1. cubic Ba2LuSbO6 (Fm-3m, no. 225): DFT (r2SCAN) unit-cell volume 585.2 Å³, number of atoms in the cell 40, volume per atom 14.63 Å³
2. rhombohedral LiAuH2 (R-3m, no. 166): DFT (r2SCAN) unit cell volume (hexagonal axes, 12 atoms) 128.6 Å³, volume per atom 10.72 Å³
3. rhombohedral CSi7 (R3m, no. 160): PET-OMat-S (machine-learned potential) unit cell volume (hexagonal axes) 427.6 Å³, number of formula units Z 3, volume per atom 17.82 Å³
4. trigonal KUAu2Sb2 (P-3m1, no. 164): r²SCAN+rVV10 volume of the unit cell (6 atoms) 168.4 Å³
5. Ba4SrAu2S4O4 (Immm): DFT-PBEsol cell volume V (Z = 2) 663.6 Å³
6. In3Al2GaN6 (P31m): DFT-PBE cell volume 161.6 Å³, number of atoms in the cell 12
7. monoclinic MoW4Al (C2/m, no. 12): SevenNet-0 (machine-learned potential) unit-cell volume (12 atoms) 191.2 Å³
8. tetragonal Li2CuTaSe4 (P-42m, no. 111): hybrid DFT (HSE06) volume of the unit cell (8 atoms) 226.3 Å³
9. Zn3HfRh8 (P3m1): r²SCAN+SOC cell volume V (Z = 1) 182.9 Å³
10. B82-Zr2Al: DFT (LDA) unit cell volume (6 atoms) 116.5 Å³, volume per atom 19.41 Å³
11. tetragonal ordered Ba3Mg0.5Hg0.5 (I4/mmm, no. 139): r²SCAN+SOC unit cell volume (16 atoms) 837.6 Å³
12. cubic barium aluminum tantalate (Fm-3m, no. 225): DFT-PBEsol unit cell volume (40 atoms) 500.7 Å³